Computed values

1. monoclinic Ba2TaN3 in #15: r2SCAN meta-GGA highest polar longitudinal frequency 950 cm-1
2. trigonal HfZr2Se6 in #164: r²SCAN and r²SCAN+rVV10 highest polar longitudinal frequency 266 cm-1
3. monoclinic Sr4Te3Se in #13: r²SCAN and r²SCAN+rVV10 highest polar longitudinal frequency 178 cm-1
4. tetragonal SrCaO2 in #141: r2SCAN meta-GGA highest polar longitudinal frequency 527 cm-1
5. monoclinic Sr2Sn3O8 in #12: r2SCAN meta-GGA highest polar longitudinal frequency 643 cm-1
6. orthorhombic Bi2OS2 in #36: r2SCAN meta-GGA highest polar longitudinal frequency 490 cm-1
7. monoclinic Cs3VO(CO3)(O2)2 in #8: r2SCAN meta-GGA highest polar longitudinal frequency 1607 cm-1
8. hexagonal Ba4Nb2O9 in #176: r2SCAN meta-GGA highest polar longitudinal frequency 773 cm-1
9. CoTi2O2(PO4)2 in P21/c: r²SCAN+U and HSE06 highest polar longitudinal frequency 1227 cm-1
10. triclinic Nb12MoO33 in #1: r2SCAN meta-GGA highest polar longitudinal frequency 1009 cm-1
11. antarcticite (CaCl2·6H2O): r²SCAN and r²SCAN+rVV10 highest polar longitudinal frequency 3668 cm-1
12. Ruddlesden–Popper K2SrTa2O7: r2SCAN meta-GGA highest polar longitudinal frequency 821 cm-1